Computed values

Ni5ScSb [#123] by DFT (r2SCAN) → Ni–Sb nearest-neighbor distance 2.52 Å, NN Ni–Ni separation 2.59 Å, Sc–Ni nearest-neighbor distance 2.59 Å
ZnRh4Sc3 [#166] by DFT (r2SCAN) → Sc–Rh nearest-neighbor distance 2.62 Å, Rh–Zn nearest-neighbor distance 2.71 Å